Simulation summary

Task: estimate the DFT-PBEsol result for a neutral Fe vacancy in Fe2GaAl (Fm-3m) (32-atom cell).
Answer: average outward displacement of the defect's nearest neighbors -0.053 Å and largest atomic shift in the host crystal 0.078 Å

Q: What does DFT-r2SCAN give for neutral As on the Sb site in B4PAs2Sb (Pmm2) (32-atom cell)?
A: The average outward displacement of the defect's nearest neighbors is -0.121 Å and the largest atomic shift in the host crystal is 0.122 Å.

Task: estimate the DFT-r2SCAN result for a neutral Cr vacancy in CoCrFeO4 (Imma) (28-atom cell) (remark: not the ground state).
Answer: average outward displacement of the defect's nearest neighbors 0.199 Å and largest atomic shift in the host crystal 0.274 Å

Task: estimate the DFT-r2SCAN result for a neutral Zn monovacancy (site 1 of 4) in ordered Mg0.125Zn0.875O (C2) (32-atom cell).
Answer: average outward displacement of the defect's nearest neighbors 0.199 Å and largest atomic shift in the host crystal 0.218 Å

Q: What does DFT-HSE06 give for neutral S on the Se site (next to 3 Cd and 1 Zn) in ordered Cd0.375Zn0.625S0.625Se0.375 (P1) (32-atom cell)?
A: The average outward displacement of the defect's nearest neighbors is -0.077 Å and the largest atomic shift in the host crystal is 0.102 Å.

Q: What does DFT-r2SCAN give for a neutral Sn monovacancy (next to 6 Te) in Sn2AsTe (P-3m1) (36-atom cell)?
A: The average outward displacement of the defect's nearest neighbors is 0.019 Å and the largest atomic shift in the host crystal is 0.198 Å.

Task: estimate the DFT-r2SCAN result for a neutral Ti vacancy (site 2 of 3) in Ti2Se3 (R-3) (30-atom cell).
Answer: average outward displacement of the defect's nearest neighbors 0.008 Å and largest atomic shift in the host crystal 0.118 Å

Q: What does r2SCAN+rVV10 give for a neutral Sb monovacancy in InSbGeTe4 (R3m) (28-atom cell)?
A: The average outward displacement of the defect's nearest neighbors is -0.011 Å and the largest atomic shift in the host crystal is 0.251 Å.

Q: What does DFT-r2SCAN give for neutral Ta on the Ga site in GaPt6Ta (P4/mmm) (32-atom cell)?
A: The average outward displacement of the defect's nearest neighbors is -0.027 Å and the largest atomic shift in the host crystal is 0.029 Å.

Task: estimate the DFT-r2SCAN result for a neutral O monovacancy (site 1 of 2) in RhK4O5 (I4) (30-atom cell).
Answer: average outward displacement of the defect's nearest neighbors 0.189 Å and largest atomic shift in the host crystal 0.189 Å

Q: What does DFT-r2SCAN give for neutral In on the Ba site in InPd3Ba2 (R-3m) (24-atom cell)?
A: The average outward displacement of the defect's nearest neighbors is -0.028 Å and the largest atomic shift in the host crystal is 0.582 Å.

Q: What does DFT-r2SCAN give for a neutral Li monovacancy in MnCu3LiSe4 (P-43m) (36-atom cell)?
A: The average outward displacement of the defect's nearest neighbors is -0.043 Å and the largest atomic shift in the host crystal is 0.054 Å.

Q: What does DFT-r2SCAN give for a neutral Cu monovacancy in Cu4Pd8Y (C2/m) (26-atom cell)?
A: The average outward displacement of the defect's nearest neighbors is -0.030 Å and the largest atomic shift in the host crystal is 0.116 Å.

Task: estimate the DFT-r2SCAN result for a neutral La monovacancy (18-fold site) in Zn6Ag5La3 (C2/m) (28-atom cell).
Answer: average outward displacement of the defect's nearest neighbors -0.026 Å and largest atomic shift in the host crystal 0.249 Å

Q: What does DFT-r2SCAN give for neutral Ti on the Ag site (4-fold site) in Ag3Ti3S8 (R-3m) (28-atom cell)?
A: The average outward displacement of the defect's nearest neighbors is -0.166 Å and the largest atomic shift in the host crystal is 0.172 Å.

Task: estimate the DFT-r2SCAN result for neutral Cd on the Te site in Cd7Se5Te2 (I-4m2) (28-atom cell).
Answer: average outward displacement of the defect's nearest neighbors 0.016 Å and largest atomic shift in the host crystal 0.103 Å